Within r2SCAN+rVV10, the (110) surface plane of chalcopyrite LiGaTe2 (atoms: as cut) is found to have a surface ionization energy (IE) calculated with a semilocal XC functional of 5.27 eV and a CBM depth below vacuum (semi-local functional) of 3.32 eV.